Crystal, Space group, Method, Remark, Total magnetic moment [μB/formula unit]
AlLiS₄Si, "P222, no. 16", r2SCANh, -, 0.00
MoO₆TaV₂, "R3, no. 146", vdW-DF, doubtful; other calculations of this phase find no net moment, 3.0